Simulation summary

At the r²SCAN+D3(BJ) level, Te3Ti (space group P21/m) (at 4 GPa) shows a longest Ti bond length in the first coordination shell of 3.131 Å and a volume change of -7.835 %.

At the r2SCAN level, Al2Th3 (space group P4/mbm) shows an Al–Al nearest-neighbor distance of 2.73 Å and a dNN(Th–Al) of 3.12 Å.

According to r2SCAN, AtLiO6Ra2 (space group Fm-3m) has an E_above_hull of 0.0 meV atom⁻¹, a crystallographic density Dx of 8.26 g/cc and a formation energy per atom including spin-orbit coupling of -1.712 eV atom⁻¹.

According to rVV10, As4Te5 (space group P21/m) (remark: without LO-TO splitting) has a maximum zone-center phonon frequency (no LO-TO splitting) of 207 cm⁻¹.

According to r²SCAN+rVV10, HgKPuSe3 (space group Cmcm) has an E_above_hull of 14 meV atom⁻¹, a cohesion energy of 3.54 eV atom⁻¹, a crystallographic density Dx of 6.92 g/cc and a formation energy per atom including spin-orbit coupling of -1.287 eV atom⁻¹.

At the WC level, TiRh2Al (space group Fm-3m) shows an average DOS within approximately ±0.2 eV of the Fermi level of 0.848 states/eV per atom and an average vF of 2.573 10⁵ m/s.

According to r2SCAN, Ga3InMg12 (space group P4/mmm) has a mean Bader effective charge QB of Mg of 1.16 e, a mean Bader effective charge QB of In of -3.22 e and a mean Bader effective charge QB of Ga of -3.58 e.

According to PBEsol, a neutral vacancy on the Ga sublattice (V(Ga)) (next to 2 N) in As4Ga5N (space group Imm2) (30-atom cell, from the pure elements) has an E_form of 2.28 eV.